[DFT (r2SCAN)] Nb3N2 (space group R-3c, no. 167): C11 = 467 GPa, C12 = 182 GPa, C13 = 214 GPa, C33 = 434 GPa, C44 = 132 GPa, C14 = -24.0 GPa
[r2SCAN+U] Na3Co(CO3)2Cl (space group Fd-3, no. 203): average electron effective mass = 9.60 m0
[DFT (r2SCAN)] ScZn2Ga3 (space group Cmmm, no. 65): unscreened Drude plasma energy = 6.58 eV, lowest unscreened intraband plasma energy over electric-field directions = 6.06 eV, first (lowest) plasmon energy = 14.16 eV, negative of the ratio of the real to the imaginary part of the permittivity at 633 nm = 0.24, fraction of incident sunlight absorbed by an opaque specimen = 31 %, T_lum (film thickness 10 nm) = 10 %
[a learned potential] amorphous MgO-Al2O3-TiO2-SiO2 (molar ratio 65.9:19.8:8.4:6): density = 2.966 g/cm³, number of atoms per unit volume = 85.781 atoms/nm³, mean cation coordination number = 4.664